{"formula": "BaCaSb4", "sg": "Pm", "case": "(10-2)-oriented surface, terminated by a half-occupied layer of Sb, with Sb and CaSb beneath", "xc": "r2SCAN+rVV10", "work function φ [eV]": 3.95}
{"formula": "LaRh3B2", "sg": "P6/mmm", "case": "(20-21)-oriented surface", "xc": "r2SCAN", "work function φ [eV]": 3.40}
{"formula": "Ti2WB4", "sg": "Imm2", "case": "(110) surface", "xc": "r2SCAN", "work function φ [eV]": 4.33}
{"formula": "Pt5Ni4", "sg": "C2/m", "case": "(100)-oriented surface, 8.0 Å film", "xc": "PBEsol", "work function φ [eV]": 4.99}